Simulation summary

Within r2SCAN, Zr5Ga2Si (I4/mcm, no. 140) is found to have a magnon bandwidth of 616 meV.